Ba3Si6O12N2 (10-10) (P-3), Si termination above O; r²SCAN; calculated surface band gap: 3.51 eV
BaSc2Te4 (barium scandium telluride) (Pnma), interstitial hydrogen (H_i), optimal growth conditions for forming the defect; r²SCAN+rVV10 with HSE06 band edges; ΔHf (EF = E_VBM + Eg/2): 1.90 eV
AuIrSe2 (gold iridium selenide) (R-3m); LDA; directionally averaged hole effective mass (harmonic mean): 0.690 m0
Fe5O3F7 (C2); r²SCAN+U; energy above hull (E_hull): 35 meV/atom; volumetric mass density: 4.44 g/cm³